DFT results

1. triclinic C15H10Br2N2O2 in P-1, No. 2: r2SCAN + spin-orbit coupling valence-band spin splitting Δ_v 0.00 meV, VB spin-splitting coefficient α 0.00 eV Å, spin splitting Δ_CB 0.00 meV, conduction-band spin-splitting constant α 0.00 eV Å